## Br₃Ce₃O₆Ta in P6₃/m, hexagonal
r2SCAN+U results
magnetic moment: 0.15 μB/atom

## Ba₂IrO₄ in I4₁/acd, tetragonal
DFT (r2SCAN) results
magnetic moment: 0.14 μB/atom

## MnVI6 in C2/m
r2SCAN+U+rVV10 results
magnetic moment: 0.75 μB/atom

## monoclinic gadolinium oxyorthosilicate
DFT (r2SCAN) results
magnetic moment: 0.00 μB/atom

## Fe₃NiS₆ in R3̄, rhombohedral
DFT (PBEsol) results
magnetic moment: 0.28 μB/atom

## AgGaSeTe in I2₁2₁2₁, orthorhombic
r2SCAN+rVV10 results
magnetic moment: 0.00 μB/atom

## MnPt2 in Immm, on the lattice of VPt2
hybrid DFT (HSE06) results
magnetic moment: 1.47 μB/atom

## Ca₂Li₃MoO₆ in C2/m, monoclinic
r2SCAN+U results
magnetic moment: 0.00 μB/atom

## As₃NaO₁₂Ti₂ in R3̄, rhombohedral
DFT (r2SCAN) results
magnetic moment: 0.00 μB/atom

## AmCaCrO₄ in P1̄, triclinic
r2SCAN+U results
magnetic moment: 0.00 μB/atom

## Cs3TeF8 in I-42m
DFT (r2SCAN) results
magnetic moment: 0.00 μB/atom

## ClK₆O₃ in P2₁/m, monoclinic
r2SCAN+rVV10 results
magnetic moment: 0.10 μB/atom

## HfO₄Rb₂ in C2/c, monoclinic
DFT (r2SCAN) results
magnetic moment: 0.00 μB/atom

## CaCePd2As2 in Pmma, -0.8% uniaxial strain along [001]
DFT (PBEsol) results
magnetic moment: 0.03 μB/atom

## BiBr₆MnTl in P3̄1c, trigonal
r2SCAN+U+rVV10 results
magnetic moment: 0.00 μB/atom

## Fe₄ScTa in F4̄3m, cubic
DFT (r2SCAN) results
magnetic moment: 1.22 μB/atom